First-principles data

crystal & space group & case & lab value & theory & remark & result \\
\hline
A15 Mo₃Pt & - & Mo-site Pd (Pd_Mo), 8.33% Pd & - & optPBE-vdW & doubtful & density of electronic states g(E) within roughly 0.4 eV on either side of the Fermi level 0.871 states/eV per atom \\
triclinic copper(II) fluorosulfate & P-1 & - & - & r2SCAN+U+rVV10 & - & net magnetization 0.09 μB/atom \\
rhombohedral Ta₄Si₃P & R-3m & - & - & PET-MAD-S 1.6 (machine-learned potential) & - & C44 111.5 GPa; ν_H 0.324; polycrystalline longitudinal sound velocity 4.822 km/s; transverse sound velocity v_t of the polycrystalline aggregate 2.459 km/s; Debye temperature from elastic wave velocities 321.8 K \\
HfGe2 on ZnO(000-1) & - & - & - & DFT (r2SCAN) & - & interface energy -3.30 J m⁻² \\
tetragonal HgZnS₂ & P-4m2 & S on the Hg site (S_Hg), in the growth that favours it most & - & r2SCAN with HSE06 band edges & - & formation energy (E_F = E_g/2) 1.51 eV \\
Sc15Si9C & P63mc & - & - & DFT (r2SCAN) & - & net magnetization 0.00 μB/atom \\
monoclinic YFeScCrN₄ & C2/m & - & - & DFT (r2SCAN) & - & net magnetization 0.00 μB/atom \\
Bi4ZnO9 & P2/c & - & - & DFT (r2SCAN) & - & single-crystal elastic constant C44 35.8 GPa; single-crystal elastic constant C55 45.4 GPa; single-crystal elastic constant C66 38.3 GPa; single-crystal elastic constant C15 -20.0 GPa; single-crystal elastic constant C25 -12.2 GPa; single-crystal elastic constant C35 -18.7 GPa \\
SrSn2GeBr8 & P2/m & - & - & r2SCAN+rVV10 & - & valence-band separation E_v1 − E_v2 0.75 eV \\
monoclinic CdZn₂HgSeTe₃ & Cm & +1% biaxial strain in the (001) plane & - & hybrid DFT (HSE06) & - & distance from tellurium to the furthest atom in its first coordination sphere 2.826 Å; relative change in the (001) interplanar spacing -1.208 % \\
Nb2RhSe6 & C2/m & - & - & r2SCAN+rVV10 & - & formation energy from the elements -0.79 eV per atom \\
amorphous In53Ga21Zn16Sn10 oxide & - & - & - & r2SCAN+rVV10 & a learned potential made the glass & density 6.41 g/cm3 \\
orthorhombic Ti₄MnN₂ & Cmcm & - & - & DFT (r2SCAN) & - & average volume per atom 12.0 Å³ per atom \\
trigonal yttrium oxycyanamide & P-3m1 & p-type transport & - & r2SCAN with spin–orbit coupling & - & Seebeck coefficient S at T = 600 K and doping concentration 1e+18 cm⁻³ 809 uV/K; Seebeck coefficient S at T = 600 K and doping concentration 1e+19 cm⁻³ 610 uV/K; Seebeck coefficient S at T = 600 K and doping concentration 1e+20 cm⁻³ 412 uV/K; Seebeck coefficient S at T = 600 K and doping concentration 1e+21 cm⁻³ 213 uV/K \\
trigonal CsLiZnF₆ & P312 & - & - & DFT (LDA) & doubtful: it relaxed to a cell whose proportions differ from the given one's by over 8% & average volume per atom 14.5 Å³ per atom \\
monoclinic Ba₃P₁₄ & P2₁/c & at 300 K & - & DFT (r2SCAN) & - & wavenumber below which modes carry 50% of the heat in a polycrystal with 100 nm grains 32 cm-1; wavenumber below which modes carry 90% of the heat in a polycrystal with 100 nm grains 83 cm-1 \\
cubic InAs(110) on cubic GeTe(110) & - & - & - & r2SCAN+rVV10 & - & work per unit area to separate the interface into two free surfaces 0.763 J m⁻²; smallest cross-interface atomic separation 2.76 Å; interface dipole potential -0.161 eV \\
orthorhombic NaLi₂In₆ & Immm & - & - & DFT (r2SCAN) & - & absorption cross section per unit volume of a small sphere in water from 400 to 700 nm 11 μm²/μm³; absorption cross section per unit volume of a small sphere in water from 700 to 1350 nm 3.5 μm²/μm³ \\
tetragonal Th₂AlH₄ & I4/mcm & p-type transport & - & HSE06 with spin–orbit coupling & - & Seebeck coefficient S at T = 900 K and doping concentration 1e+18 cm⁻³ 7 uV/K; Seebeck coefficient S at T = 900 K and doping concentration 1e+19 cm⁻³ 7 uV/K; Seebeck coefficient S at T = 900 K and doping concentration 1e+20 cm⁻³ 8 uV/K; Seebeck coefficient S at T = 900 K and doping concentration 1e+21 cm⁻³ 8 uV/K \\
CaSc5Ag6 & Immm & - & - & DFT (r2SCAN) & - & ε″ (interband, 3 eV) 7.0; ε″ (interband, 5 eV) 6.0 \\
monoclinic TlPbBiS₃ & P2₁/m & - & - & r2SCAN+rVV10 & - & E above hull 6 meV/atom; cohesion energy 3.42 eV per atom; density 7.44 g/cm3; formation enthalpy with spin-orbit coupling -0.435 eV per atom \\
triclinic NaZnHP₂O₇ & P-1 & - & - & DFT (r2SCAN) & without LO-TO splitting & highest phonon wavenumber at q = 0 (without LO–TO splitting) 2194 cm-1 \\
Co2InGa & P4/mmm & - & - & DFT (r2SCAN) & - & Bader partial charge averaged over Co sites -0.28 e; Bader partial charge averaged over In sites 0.32 e; Bader partial charge averaged over Ga sites 0.25 e \\
ZrTi2AuC & P4/mmm & - & - & DFT (r2SCAN) & - & electron occupation of the 2p subshell per carbon atom 3.4; normalized first moment of the occupied C 2p projected density of states about E_F -3.54 eV \\
La2Pd8As & Amm2 & - & - & DFT (r2SCAN) & - & electron occupation of the 5d subshell per lanthanum atom 1.9; normalized first moment of the occupied La 5d projected density of states about E_F -2.80 eV; electron occupation of the 4f subshell per lanthanum atom 0.2; normalized first moment of the occupied La 4f projected density of states about E_F -2.15 eV; electron occupation of the 4d subshell per palladium atom 9.3; normalized first moment of the occupied Pd 4d projected density of states about E_F -2.91 eV \\
AlB2-type scandium diboride & - & - & formation enthalpy -307 kJ/mol (AlB2 type, solution calorimetry) & DFT (LDA) & - & formation energy from the elements -0.92 eV per atom \\
trigonal Na₄MgTi₄Te₉ & P3m1 & double counting: fixed, kelvin: 600 & - & PBEsol+DMFT at 600 K with a fixed double counting, paramagnetic & - & band gap of the paramagnetic state from DMFT 0.0 eV; DMFT quasiparticle mass enhancement m*/m_b 1.90; Sommerfeld coefficient γ per formula unit from DMFT 107.9 mJ/(mol K²); largest long-lived local moment along one axis in paramagnetic DMFT 0.80 μ_B; largest unscreened (instantaneous) local moment along one axis within DMFT 1.68 μ_B \\
melt-quenched amorphous Si₀.₈₄Ba₀.₀₆Al₀.₀₅B₀.₀₅O₀.₂₇N₁.₀₈ & - & - & - & r2SCAN+rVV10 & a learned potential made the glass & v_L 8.48 km/s; transverse sound velocity 4.86 km/s \\
CuAl2-type Ta₂Ni & I4/mcm & - & - & DFT (LDA) & - & reflectivity R(λ = 589 nm) 59.25 %; index of refraction at 589 nm 3.009; 589 nm extinction coefficient 3.670; index of refraction at 193 nm 1.426; 193 nm extinction coefficient 2.176 \\
monoclinic Li₄CoIrO₆ & C2 & - & - & hybrid DFT (HSE06) & - & calculated lowest direct bandgap 1.56 eV \\
tetragonal MnPt₁₂Sb₃ & P4/mmm & - & - & DFT (r2SCAN) & - & Pt–Sb nearest-neighbor distance 2.76 Å; Mn–Pt nearest-neighbor distance 2.78 Å; d_NN(Pt–Pt) 2.78 Å \\
monoclinic YScO₂Se & P2₁/m & Se on the O site (Se_O), site 2e at 0.97 0.25 0.1 & - & r2SCAN with HSE06 band edges & - & E(2+/0) - E_VBM 1.36 eV; E_CBM - E(2+/0) 1.88 eV \\